First-principles data

compound  symmetry  case  functional  result
RbAuAl$_2$Te$_4$  C2/c  temperature: 300  r2SCAN  proportion of heat-carrying phonon scattering due to four-phonon interactions in an r2SCAN BTE calculation at 300 K 19.9 %; phonon MFP at 50% of cumulative κ$_L$ at 300 K from the Boltzmann transport equation with r2SCAN 13.3 nm
YSAG (Y$_3$Sc$_2$Al$_3$O$_{12}$)  -  -  r2SCAN  proportion of heat-carrying phonon scattering due to four-phonon interactions in an r2SCAN BTE calculation at 300 K 3.3 %